Calculated properties

compound & symmetry & case & method & remark & mean outward shift of the defect site's first shell of neighbours [Å] & largest shift of a host atom [Å] \\
\hline
HgZn5S4Te2 & R3 & neutral Zn vacancy (site 1 of 3), 24-atom cell & GGA-PBEsol & - & -0.180 & 0.298 \\
In$_{4}$Al$_{3}$As$_{4}$Sb$_{3}$ & Imm2 & neutral In vacancy (VIn) (site 3 of 4), cell size N$_{atoms}$ = 28 & r²SCAN & - & -0.220 & 0.268 \\
ZrAsS & C2/m & neutral Zr vacancy, 30-atom cell & r²SCAN & - & 0.015 & 0.196 \\
tantalum niobium carbide (TaNbC$_{2}$) & P4/nmm & neutral antisite Nb on the Ta sublattice (NbTa), cell size N$_{atoms}$ = 32 & r²SCAN & - & 0.015 & 0.017 \\
In2Al3P2As3 & Imm2 & neutral As-on-P antisite (next to 4 Al), 30-atom cell & r²SCAN & - & 0.061 & 0.062 \\
HfAuAl intermetallic & P6$_{3}$/mmc & neutral Al vacancy (VAl), cell size N$_{atoms}$ = 36 & r²SCAN & doubtful: the cell's symmetry or starting geometry may have kept it from a lower structure & -0.014 & 0.312 \\
NbPd6Sn & P4/mmm & neutral Pd vacancy (next to 2 Nb, 8 Pd and 2 Sn), 32-atom cell & r²SCAN & - & -0.041 & 0.091 \\